| crystal | space group | system | functional | remark | result |
|---|---|---|---|---|---|
| orthorhombic LiMn₂O₄ | #74 | double counting: following, bands: pbesol, kelvin: 600 | PBEsol+DMFT at 600 K | - | magnetic-ion character at the poorer band edge in DMFT, set to 0 if gapless or if a wide band determines the gap 27 % |
| Mg2SiSe4 | Pnma | at 300 K | r2SCAN | - | median velocity of phonons carrying heat along the worst-conducting direction 1.6 km s⁻¹; median lifetime of phonons carrying heat along the worst-conducting direction 13 ps |
| Pd₇Se₂(100) deposited on PtCoO₂(0001) | - | - | r2SCAN+rVV10 | - | ideal work of separation 3.89 J m-2; smallest cross-interface atomic separation 2.36 angstrom; Φ(Pd₇Se₂) − Φ(PtCoO₂) -0.104 eV |
| G-phase Zr₆Co₁₆Ge₇ | - | - | r2SCAN | - | vibrational Helmholtz free energy at 50 K 37 meV atom⁻¹; vibrational Helmholtz free energy at 100 K 35 meV atom⁻¹; vibrational Helmholtz free energy at 200 K 21 meV atom⁻¹; vibrational Helmholtz free energy at 298 K -3 meV atom⁻¹; vibrational Helmholtz free energy at 600 K -120 meV atom⁻¹; vibrational Helmholtz free energy at 1000 K -333 meV atom⁻¹ |
| triclinic CuC₂S₂O₆F₆ | #2 | (001) face, terminated by 2 F over F | r2SCAN+rVV10 | - | vertical relaxation of surface fluorine (negative towards the centre of the slab) 0.02 angstrom |
| AlAs(110)/AgInS₂(110) heterointerface, coincidence cell 2 | - | - | r2SCAN+rVV10 | this method missed its lab check | VBO (AlAs − AgInS₂) 0.09 eV; CBO (AlAs − AgInS₂) 0.97 eV |
| cubic AuBi₂ | #205 | - | r2SCAN+rVV10 | - | reflectivity (450 nm) 68 %; reflectivity (550 nm) 65 %; reflectivity (633 nm) 70 %; reflectivity (650 nm) 71 % |
| tetragonal LaCu₂Sb₂O₄Te₂ | #139 | - | r2SCAN+rVV10 | - | ⟨V_Bader⟩(La) 17.3 Å^3; ⟨V_Bader⟩(Cu) 13.7 Å^3; ⟨V_Bader⟩(Sb) 19.2 Å^3; ⟨V_Bader⟩(O) 13.3 Å^3; ⟨V_Bader⟩(Te) 31.2 Å^3 |
| michenerite (BiPdTe) | - | - | r2SCAN+rVV10 | - | enthalpy of formation -0.36 eV/atom |
| tetragonal SrRh₂Sn₂ | #129 | - | r2SCAN | - | volume per atom 22.2 Å3/atom |
| MgPd2Ga8 | C2/m | - | r2SCAN | - | EFG Vzz (Mg) -2.92 ×10²¹ V/m²; EFG asymmetry parameter η at the Mg site 0.25; magnitude of the Mg quadrupole coupling constant 14.1 MHz; highest-frequency Mg NQR line 4.17 MHz; EFG Vzz (Pd) 1.35 ×10²¹ V/m²; EFG asymmetry parameter η at the Pd site 0.36 |
| hexagonal Am₃TaO₆Cl₃ | #176 | - | r2SCAN | - | density of states at the Fermi level with spin-orbit coupling 0.56 per eV per atom |
| amorphous Zr65Au13Ni12Si10 | - | - | r2SCAN | a learned potential made the glass | density 7.90 g/cm^3 |
| hexagonal Y₃Mg₂Au₃ | #193 | - | r2SCAN | - | small-sphere absorption in water over the 400–700 nm range 25 μm²/μm³; small-sphere absorption in water over the 700–1350 nm range 5.2 μm²/μm³ |
| tetragonal YZn₂In₂ | #139 | - | r2SCAN | - | average imaginary part of the interband relative permittivity (800–2500 nm) 30 |
| ilmenite NiTiO₃ | #148 | using the r2SCAN+U-optimized structure | CAM-B3LYP | - | theoretical band-gap energy 7.42 eV |
| orthorhombic PbPdP₂O₇ | #62 | - | r2SCAN | - | electron effective mass for density of states calculations 5.1 mₑ; effective density of states for electrons at T = 300 K 2.9e+20 per cm³; energy offset of the second conduction band from the first 0.00 eV; hole mass 1.0 mₑ; density of states effective mass of holes 5.6 mₑ; effective density of states for holes at T = 300 K 3.4e+20 per cm³ |
| triclinic ordered Hf₀.₇₅Ti₀.₂₅O₂ | #2 | oxygen vacancy, on the 2i (0.43, 0.66, 0.92) site | DD-RSH-CAM | further charges may be stable | (+2/+1) charge transition level above the VBM 4.69 eV; (+2/+1) charge transition level below the CBM 1.22 eV; (+1/0) charge transition level above the VBM 4.86 eV; (+1/0) charge transition level below the CBM 1.06 eV |
| hexagonal Pm₄HgS₂ | #194 | - | r2SCAN+rVV10, from the optical spectrum | - | plasma frequency ωp of the free electrons 2.22 eV |
| Ti₂AlN(101̄0) deposited on tetragonal GeO₂(100) | - | - | r2SCAN+rVV10 | this method failed a lab check: work of separation | ideal work of separation 2.69 J m-2 |
| rhombohedral NaTl₆In₇S₁₄ | #148 | - | r2SCAN | - | theoretical band-gap energy 1.08 eV |
| rhombohedral Mg₂Zn₃Al | #166 | - | r2SCAN | - | unscreened Drude plasma energy 6.87 eV; smallest principal value of unscreened ħω_p 6.80 eV; lowest plasmon energy 12.72 eV; negative of the ratio of the real to the imaginary part of the permittivity at 633 nm 1.1; solar energy absorption of an opaque layer 18 %; VLT (10 nm film) 12 % |
| hexagonal ScMgAl | #194 | - | r2SCAN | - | real part of the dielectric function at 633 nm 0.51; imaginary permittivity ε″ at 633 nm 24 |
| monoclinic KYbZnTa₂N₅ | #9 | - | HSE06 | - | theoretical band-gap energy 1.63 eV |
| tetragonal MgZrZn | #129 | +2.4% (001) biaxial strain | r2SCAN | - | lowest ω_opt(Γ) (< 0 if imaginary) 79.20 cm-1 |
| Mg2Ni6B | Fm-3m | - | r2SCAN+SOC | - | spin contribution to the magnetization 0.07 T |
| rock-salt SnSe | Fm-3m | electrons | r2SCAN+SOC | The undoped crystal's own electrons and holes change the coefficient by 10 μV/K or more up to 10¹⁸ per cm³ at 300 K, up to 10¹⁹ at 600 K and up to 10²⁰ at 900 K, and the second set's often at heavier doping and lower temperature too. Those values hang on the gap, and on giving electrons and holes the same relaxation time. r2SCAN usually makes a gap too narrow. HSE06 gives these bands a gap of 0.20 eV | Seebeck coefficient (1e+18 cm⁻³ doping, 300 K) -266 uV/K; Seebeck coefficient (1e+19 cm⁻³ doping, 300 K) -278 uV/K; Seebeck coefficient (1e+20 cm⁻³ doping, 300 K) -102 uV/K; Seebeck coefficient (1e+21 cm⁻³ doping, 300 K) -27 uV/K |
| rhombohedral Y₈AuAs₃Te₄ | #166 | - | r2SCAN+rVV10 | - | EFG Vzz (As) -1.30 ×10²¹ V/m²; EFG asymmetry parameter η at the As site 0.22; magnitude of the As quadrupole coupling constant 9.77 MHz; highest-frequency As NQR line 4.93 MHz |
| monoclinic YRh₈P₂ | #12 | - | r2SCAN | - | Y 4d PDOS at EF (states/eV/Y atom) 0.24; Rh 4d PDOS at EF (states/eV/Rh atom) 0.79; P 3p PDOS at EF (states/eV/P atom) 0.13 |
| cubic Mg₃Cr₂Si₃O₁₂ | #230 | for T = 300 K | r2SCAN+U | - | κph 2.2 W/(m·K); isotopically pure κph 2.3 W/(m·K); polycrystalline lattice thermal conductivity (100 nm grain size) 2.1 W/(m·K); thermal diffusivity α (lattice only) 0.75 mm²/s; CV 2.87 MJ/(m³ K); mode-heat-capacity-weighted average anharmonic linewidth as a percentage of frequency 5.7 |
| orthorhombic C₃H₁₀Cl₂N₂Pd | #57 | - | r2SCAN+rVV10 shifted to the HSE06 gap | - | refractive index along the a axis at 589 nm 1.84; b-axis refractive index at 589 nm 1.71; refractive index along the c axis at 589 nm 1.84 |
| monoclinic La₃CoSn₃ | #12 | - | r2SCAN | - | volume per atom 28.9 Å3/atom |